orthorhombic ordered CdSe0.25S0.75 in #31 was studied in phonons at Γ and the response to a field (r2SCAN+rVV10), where its ε_static as supplied to AMSET equals 9.0 and its effective POP energy equals 34 meV. AgAuSiSe3 in Cc was studied in phonons at Γ and the response to a field (r2SCAN+rVV10), where its ε_static as supplied to AMSET equals 10.5 and its effective POP energy equals 17 meV. Within phonons at Γ and the response to a field (r2SCAN+rVV10), Cd4BeSe5 in I-4 is found to have an ε_static as supplied to AMSET of 9.8 and an effective POP energy of 26 meV. Within phonons at Γ and the response to a field (r2SCAN), rhombohedral Th3PN3 in #148 is found to have an ε_static as supplied to AMSET of 22.8 and an effective POP energy of 55 meV. orthorhombic AgGaO2 in #33 (temperature: 300, bands: hse06, carriers: holes, doping: 19) was studied in phonons at Γ and the response to a field (r2SCAN), where its ε_static as supplied to AMSET equals 10.4 and its effective POP energy equals 42 meV. Within phonons at Γ and the response to a field (r2SCAN+rVV10), monoclinic CuTeSeBr in #14 (temperature: 600, bands: hse06, carriers: holes, doping: 19) is found to have an ε_static as supplied to AMSET of 11.9 and an effective POP energy of 14 meV. Within phonons at Γ and the response to a field (r2SCAN), tetragonal ordered Cd0.2Zn0.8Se in #119 is found to have an ε_static as supplied to AMSET of 9.7 and an effective POP energy of 29 meV. YBiSe3 in R3m was studied in phonons at Γ and the response to a field (r2SCAN+rVV10), where its ε_static as supplied to AMSET equals 27.4 and its effective POP energy equals 19 meV. Within phonons at Γ and the response to a field (r2SCAN), monoclinic ordered Cd0.5Zn0.5Sb in #14 (temperature: 600, bands: hse06, carriers: holes, doping: 19) is found to have an ε_static as supplied to AMSET of 29.6 and an effective POP energy of 11 meV. rhombohedral BiScS3 in #161 was studied in phonons at Γ and the response to a field (r2SCAN+rVV10), where its ε_static as supplied to AMSET equals 37.1 and its effective POP energy equals 32 meV.